Calculated properties

[HSE06+D3] rhombohedral I1 S1 Y1 [R3m]: mean atomic volume = 30.6 A^3/atom
[PET-OMAD-S (machine-learned potential)] ZrAu4 [I4/m]: second-order elastic constant C44 = 62.77 GPa, Poisson's ratio ν_H in the Hill approximation = 0.377, polycrystalline longitudinal sound velocity = 3.512 km s⁻¹, transverse sound velocity v_t of the polycrystalline aggregate = 1.562 km s⁻¹, θ_D from elastic constants = 202.2 K
[r2SCAN] rhombohedral Fe2Co2Al intermetallic [R-3m]: electronic density of states at the Fermi level N(E_F) = 0.41 per eV per atom
[r2SCAN] rhombohedral Cu1 S1 Se1 Zn1 [R3m]: electronic density of states at the Fermi level N(E_F) = 0.54 per eV per atom
[rev-vdW-DF2] monoclinic gold antimonide (AuSb) [P21/m]: density of states N(E) averaged over approximately E_F ± 0.2 eV = 0.438 states/eV per atom, average electron speed at the Fermi level = 10.44 10⁵ m/s
[r2SCAN] monoclinic BaSr4Au2 intermetallic [P21/m]: formation energy = -0.45 eV/atom
[r2SCAN+rVV10] amorphous Si63H19N18 at 2.310 g/cm³ (remark: a learned potential made the glass): 300 K min. thermal conductivity (Cahill-Pohl) = 1.2 W/(m·K), high-temperature k_min from the Cahill model = 1.5 W/(m·K), P-wave velocity V_P = 7.75 km s⁻¹, transverse acoustic velocity = 4.37 km s⁻¹
[r2SCAN] tetragonal rubidium barium niobium oxide (RbBa2Nb3O10) [P4/mmm]: calculated band-gap energy = 1.92 eV
[r2SCAN] Pd2HfSn [Pmmn]: worst-axis resistivity scaling figure of merit ρ_0 × λ = 33.9 ×10⁻¹⁶ Ω m²
[r2SCAN] Sr3Pd8Au [R-3m]: bandwidth of hyperbolic dispersion = 0.00 eV, average interband contribution to Im(ε) in the 800–2500 nm range = 33
[HSE06+SOC] trigonal Ga3 Ge2 O14 Sr3 Ta1 [P321], conduction electrons: 900 K Seebeck coefficient when doped to 1e+18 carriers per cubic centimeter = -539 uV/K, 900 K Seebeck coefficient when doped to 1e+19 carriers per cubic centimeter = -342 uV/K, 900 K Seebeck coefficient when doped to 1e+20 carriers per cubic centimeter = -160 uV/K
[r2SCAN] tetragonal titanium nickel bismuth antimonide (Ti3Ni4Bi2Sb2) [I-42m]: formation energy = -0.48 eV/atom
[r2SCAN] orthorhombic Mg5RhPt6 intermetallic [Immm]: real dielectric function ε_1(633 nm) = -9.8, ε_2 at 633 nm = 22
[r2SCAN] La2NiGe3 [Fmmm]: free-carrier plasma energy without interband screening = 2.59 eV, lowest principal unscreened plasma frequency = 2.36 eV, lowest plasmon energy = 13.67 eV, percentage of solar radiation absorbed by an opaque slab = 51 %, daylight transmittance of a 10 nm film = 27 %, bandwidth of hyperbolic dispersion = 0.00 eV
[PBEsol] Ti3Pt3GeSi2 [Imm2], neutral Ge vacancy, 36-atom cell (remark: doubtful: the moment doesn't fit the electron count, so bands are partly filled on this k-mesh): M_tot per cell = 0.889 Bohr magnetons, max. atomic spin moment m_s = 0.144 Bohr magnetons
[r2SCAN] monoclinic cobalt titanium tungsten nitride (CoTi2WN5) [C2/m]: ρ_calc = 7.24 g/cm^3, E_coh = 6.05 eV/atom, electronic DOS g(E_F) = 0.17 per eV per atom
[PET-MAD-S 1.6 (machine-learned potential)] rhombohedral Ag2Al3 intermetallic [R-3m], (10-11)-oriented surface, 7.6 Å slab: surface energy σ = 1.09 J/m^2
[r2SCAN] tetragonal Cu15AuZn4 intermetallic [P4/mmm]: bare plasma frequency ω_pl = 7.59 eV, r.m.s. Fermi speed = 9.83 ×10⁵ m/s, figure of merit ρ_0λ = 8.69 ×10⁻¹⁶ Ω m², lowest plasma frequency ω_p = 7.06 eV, largest intraband plasma frequency = 7.84 eV, electrical resistivity times electron mean free path (ρ·λ) for transport along the best axis = 8.24 ×10⁻¹⁶ Ω m²
[r2SCAN] tetragonal Zr4RhZn intermetallic [P4/mmm]: per cent change in a-axis length for a unit-cell volume change of 1 per cent = 0.28, per cent change in c-axis length for a unit-cell volume change of 1 per cent = 0.44
[r2SCAN] Ba6Rh2Ag [C2/m]: ⟨V_Bader⟩(Ba) = 43.2 Å3, ⟨V_Bader⟩(Rh) = 45.1 Å3, ⟨V_Bader⟩(Ag) = 60.6 Å3
[r2SCAN+rVV10 shifted to the HSE06 gap] rhombohedral CmBr2F [R3m]: static refractive index n(0) = 1.93, electronic dielectric constant = 3.72, refractive index at a wavelength of 589 nm = 1.97, optical birefringence (λ → ∞) = 0.015, Δn at 589 nm = 0.017, Abbe value = 34
[r2SCAN+rVV10] cubic magnesium cadmium telluride (MgCd7Te8) [F-43m]: heat capacity per unit mass at 300 K = 0.212 J/(g K)
[r2SCAN] La17Al4Ge9N33 [F-43m]: bulk modulus = 136 GPa
[r2SCAN] tetragonal YPO4: EFG V_zz (Y) = -2.85 ×10²¹ V/m², EFG asymmetry parameter η at the Y site = 0.00, EFG V_zz (P) = -0.88 ×10²¹ V/m², EFG asymmetry parameter η at the P site = 0.00, EFG V_zz (O) = 9.00 ×10²¹ V/m², EFG asymmetry parameter η at the O site = 0.15